compound	symmetry	theory	result
Sn<sub>2</sub>OH<sub>2</sub>	No. 12	rVV10	volume of the unit cell 341.7 Å³; number of atoms in the cell 20
wurtzite CdSe	No. 186	DFT-PBEsol	unit cell volume 112.5 Å³; number of atoms in the cell 4